Compound; Space group; System; Method; Refractive index at 1064 nm, if that lies below the direct gap; Birefringence at 1064 nm, if that lies below the direct gap
tetragonal Au₃GdO₆; I4₁/a, #88; gap: HSE06, wavelength: 1064, thickness: 500; r²SCAN with independent particles and HSE06's gap, at 1064 nm; 2.45; 0.202